Simulation summary

Ba6 Br2 H1 N3 in P$\bar{3}$m1 by r²SCAN+rVV10 => calculated band gap 1.25 eV
B2 Be1 Y1 in P6$_3$/mmc by a learned potential, on a structure that the potential relaxed and DFT didn't => volume by a learned potential, on a structure that it relaxed and DFT didn't 11.98 Å³ per atom, formation energy by a learned potential, on a structure that it relaxed and DFT didn't -0.166 eV per atom, energy above rivals by a learned potential, on a structure that it relaxed and DFT didn't 364 meV per atom
Ni3 P3 V2 in Amm2 by DFT-r2SCAN => volume 12.6 Å³/atom
Ba2AgBSe4 in Fddd by r²SCAN+rVV10 => net magnetic moment 0.00 μB/atom